formula; symmetry; case; theory; result
RbIrCdIn2; P4/mmm; -; r2SCAN meta-GGA; "wavelength (dip in reflectance) 410 nm; reflectance (dip in reflectance) 43 %"
BaZnTe2O7; Ama2, orthorhombic; -; a fit to the RPA's screening (on r2SCAN's bands); inverse range of the screening 1.38 Å⁻¹
Y3NiRh2; P4/mmm, tetragonal; -; r2SCAN meta-GGA; calculated band gap 0.0 eV
Ca3Mg5Si8O24; P1; -; r2SCAN meta-GGA; "mean Bader charge (Ca) 1.63 e; mean Bader charge (Mg) 1.77 e; mean Bader charge (Si) 3.32 e; mean Bader charge (O) -1.68 e"
MgMoIr2; P4/mmm, tetragonal; -; r2SCAN meta-GGA; bulk modulus 210 GPa
K4PbO4; P-1, triclinic; -; r2SCAN meta-GGA; "mean Bader basin volume (K) 20.9 Å³; mean Bader basin volume (Pb) 20.4 Å³; mean Bader basin volume (O) 20.0 Å³"
TbOsB4; Pbam; -; r2SCAN meta-GGA; states at Fermi level with spin-orbit coupling 0.14 per eV per atom
Ga7P7H3Cl3; Pmn21, orthorhombic; (010) surface; r2SCAN+rVV10; "surface semilocal electron affinity 4.44 eV; surface semilocal ionisation energy 6.58 eV"